Simulation summary

[r²SCAN] AlAu14Cu in #38: mean Bader basin volume (Cu) = 11.7 Å³, mean Bader basin volume (Au) = 18.1 Å³, mean Bader basin volume (Al) = 7.5 Å³
[r²SCAN] SnO2 glass, holes trapped by the film itself, avg. over sites (remark: the same calculation in HSE06 failed its lab check; a learned potential made the glass): transition level above valence band (+2/+1) = 0.64 eV, transition level above valence band (+1/0) = 0.17 eV, transition level above valence band (+2/0) = 0.40 eV
[HSE06] CaZrGeO5 in P-1, Al on Zr's site, site 1a at 0 0 0: transition level above valence band (0/-1) = 1.48 eV, transition level below conduction band (0/-1) = 4.19 eV
[r2SCAN with HSE06 band edges] Mg2P4SiSn in #82, lithium atom occupying a magnesium lattice site (LiMg), Wyckoff position 2c at (0, 0.5, 0.25), growth conditions giving the defect its lowest formation energy (remark: further charges may be stable): formation energy with Fermi level at valence band top (charge 0) = 1.31 eV, formation energy with Fermi level at valence band top (charge -1) = 1.82 eV
[r²SCAN] C6H6N2O in P21/c: r2SCAN gap without the coupling = 3.44 eV
[LDA] O8SiZr3 in #121, (1 0 0) surface: surface energy = 1.69 J/m²
[r²SCAN] Ba2CuNbO6 in #141: density = 6.64 g/cm³, energy above competing phases = 45 meV/atom, cohesive energy = 5.68 eV/atom
[r²SCAN] Al2Co3CuZr2 in #156: largest spin moment within a sphere = 1.39 μB
[r2SCAN+rVV10] CdZnTe2(100) [zincblende (110)]/SrCuAs(10-10) junction: work of separation = 0.55 J/m², shortest distance across = 2.52 Å, interface dipole = 0.32 eV
[HSE06] 4H-silicon carbide, oxygen atom occupying a carbon lattice site paired with a fluorine interstitial defect (O_{C}–F_{i}): net spin moment (charge +1) = 0 μB, net spin moment (charge 0) = 1 μB
[r²SCAN] ordered Zr0.5Ti1.5Cu in #99 (remark: metallic, and in good metals electrons carry most of the heat): bulk over shear modulus = 2.29, longitudinal sound speed = 5.72 km/s, transverse sound speed = 3.01 km/s, mean sound speed = 3.36 km/s, Debye temperature = 396 K, minimum lattice thermal conductivity = 1.0 W/(m K)
[r2SCAN+rVV10 with HSE06 band edges] NaInS2(10-14) covered by NaCl(100): valence offset (film less substrate) = -1.95 eV, conduction offset (film less substrate) = 1.93 eV